DFT results

CdHgZn2S4 (Fmm2); Stillinger-Weber (force field); volume of the unit cell 711.4 Å³; number of formula units Z 4; volume per atom 22.23 Å³
silicon(IV) selenide (P-4m2); r2SCAN+rVV10; volume of the unit cell (Z = 1) 74.28 Å³; volume per atom 24.76 Å³